DFT results

compound & symmetry & case & method & result & measured \\
\hline
Be$_3$Zn$_3$S$_4$Te$_2$ & P3m1, No. 156 & biaxially strained by +0.75% in the (0001) plane & PBEsol & cell volume per atom 19.5 Å^3/atom & - \\
Ba$_3$BAsS$_7$ & Pnma, No. 62 & - & HSE06 & calculated min. direct gap 2.52 eV; calculated band-gap energy (incl. SOC) 2.52 eV & - \\
VNi$_2$ & I4/mmm, No. 139 & - & MS-PBEl & density of states within about 0.2 eV of the Fermi energy 0.580 states/eV per atom; average Fermi velocity 2.918 10⁵ m/s & - \\
Co2CuGe & I4/mmm & - & r2SCAN & Co 3d orbital occupancy per atom 8.0; barycentre of the filled part of the Co 3d band referenced to the Fermi energy -1.99 eV; Cu 3d orbital occupancy per atom 9.7; barycentre of the filled part of the Cu 3d band referenced to the Fermi energy -3.21 eV; Ge 4s orbital occupancy per atom 1.4; barycentre of the filled part of the Ge 4s band referenced to the Fermi energy -10.01 eV & - \\
CuGaI2Br2 & P1 & - & r²SCAN+rVV10 & cell volume per atom 31.8 Å^3/atom & - \\
Cs3Pb2CeSe6 & C2/m & - & r²SCAN+rVV10 & Ce 4f orbital occupancy per atom 1.0; barycentre of the filled part of the Ce 4f band referenced to the Fermi energy -0.75 eV; Se 4p orbital occupancy per atom 4.7; barycentre of the filled part of the Se 4p band referenced to the Fermi energy -1.46 eV & - \\
NiGe$_6$ & P$\bar{3}$m1, No. 164 & - & r2SCAN & density 5.80 g cm⁻³; energy above the convex hull of competing phases 41 meV/atom; cohesive energy (E$_{coh}$) 4.02 eV per atom; total density of states (TDOS) at E$_F$ 0.14 per eV per atom & - \\
Li$_2$HfO$_3$ & C2/c, No. 15 & - & r2SCAN & modulus of rigidity 69.3 GPa; modulus of elasticity in tension 173 GPa; transverse contraction ratio 0.25; density 6.70 g cm⁻³; K 98.7 GPa; universal anisotropy factor A$_U$ 1.7 & Li2HfO3 (Cc): density 6.54 g/cm³ (directly measured, not X-ray density) \\
CeO$_2$ (111)/LaNbO$_4$ (22$\bar{1}$) junction & - & - & r²SCAN+rVV10 with HSE06 band edges & hole barrier from CeO$_2$ into LaNbO$_4$ -0.10 eV; electron barrier from LaNbO$_4$ into CeO$_2$ -1.88 eV & - \\
Ba$_2$ZnAs$_2$ (110)/AgLaOS (102) junction & - & - & r²SCAN+rVV10 with HSE06 band edges & hole barrier from Ba$_2$ZnAs$_2$ into AgLaOS 1.26 eV; electron barrier from AgLaOS into Ba$_2$ZnAs$_2$ -0.02 eV & - \\
Rb$_3$VSeTe$_3$ & R3m, No. 160 & fixed Rb$_3$NbSeTe$_3$ cell & LDA & conduction-band effective mass 1.01 m_e & - \\
AlGaN$_2$ (010) [wurtzite (10-10)]/AlN (10$\bar{1}$0) junction & - & - & r²SCAN+rVV10 & work of interfacial separation 4.89 J m-2; shortest nearest-neighbor distance across the interface 1.88 angstrom; potential step due to the interface dipole 0.321 eV & - \\
majindeite (Mg$_2$Mo$_3$O$_8$) & - & - & r2SCAN & minimum magnesium–oxygen bond distance d$_{min}$ 1.89 angstrom; minimum molybdenum–oxygen bond distance d$_{min}$ 2.00 angstrom & - \\
BaAg2SnS4 & I222 & on the r2SCAN structure & HSE06 & calculated energy gap 1.40 eV & band gap 1.77 eV (orthorhombic, single crystal) \\
Cr$_3$SiB$_4$ & Pmmm, No. 47 & - & r2SCAN & bulk modulus K 273 GPa & - \\
Ca4ErO(BO3)3 & Cm & - & r2SCAN & electron m* at 7° relative to the c axis 0.45 m_e; m$_e$* along b 0.75 m_e; electron effective mass at 7° from the normal to the bc plane 0.94 m_e & - \\